First-principles data

Within r2SCAN, Sc6Rh5Ir [Cmmm] is found to have a cell volume (Z = 2) of 397.2 Å³. Ru2B3 [P63/mmc] was studied in r2SCAN-L, where its cell volume (10 atoms) equals 94.57 Å³. Sr2Cd3GaSn4 [P-4m2] was studied in PBEsol, where its cell volume (Z = 1) equals 272.8 Å³ and its volume per atom equals 27.28 Å³. Within r2SCAN-L, Cs2LiGaCl6 [P-3m1] is found to have a cell volume of 267.7 Å³ and a number of formula units Z of 1.